We ran vdW-DF-C09 on Ge1 O6 Si2 (C2, no. 5) and found that its unit-cell volume is 217.1 Å³ and its number of formula units Z is 2.

When vacancy-ordered double perovskite Cs2WCl6 (Fm-3m) is calculated with BLYP, the volume of the conventional unit cell is 1277 Å³ and the number of atoms in the cell is 36.